First-principles data

[r2SCAN] Ba4RhAuZn2 (space group P-6m2): resistivity ρ at 300 K = 71 μΩ cm
[PBEsol with spin–orbit coupling] Hf3Se2 (space group I4/mmm): resistivity ρ at 300 K = 30 μΩ cm
[r2SCAN] NiSi2 (space group Fm-3m), -1% biaxial strain in the (001) plane: resistivity ρ at 300 K = 11 μΩ cm [experiment: unstrained NiSi2 (Fm-3m): resistivity 50 μΩ cm (approximate)]
[PBEsol] W2Ru3Cu3 (space group Amm2): resistivity ρ at 300 K = 38 μΩ cm
[r2SCAN] HfNb2Mo3 (space group P4/mmm): resistivity ρ at 300 K = 14 μΩ cm
[r2SCAN] Sr2Cu3AlGe4 (space group P-4m2): resistivity ρ at 300 K = 21 μΩ cm
[r2SCAN] HoPd2Ge2 (space group I4/mmm): resistivity ρ at 300 K = 21 μΩ cm
[PBEsol] BaSrCa2Zn (space group P4/mmm): resistivity ρ at 300 K = 94 μΩ cm
[PBEsol] TaIr2Cu (space group P4/mmm): resistivity ρ at 300 K = 11 μΩ cm
[r2SCAN] Pd5Pt5Cu2 (space group C2/m): resistivity ρ at 300 K = 17 μΩ cm
[r2SCAN] NiCu5Sn2 (space group Amm2): resistivity ρ at 300 K = 9 μΩ cm
[r2SCAN] ZrBi (space group Cmcm): resistivity ρ at 300 K = 114 μΩ cm
[r2SCAN] Nb2AuSn (space group I4/mmm): resistivity ρ at 300 K = 13 μΩ cm
[PBEsol] Ti2RhPdGa2 (space group P-6m2): resistivity ρ at 300 K = 25 μΩ cm
[r2SCAN] alpha-Ta5Si3 (space group I4/mcm): resistivity ρ at 300 K = 74 μΩ cm [experiment: resistivity 108 μΩ cm]
[r2SCAN] Sr2AlSi3 (space group Imm2): resistivity ρ at 300 K = 38 μΩ cm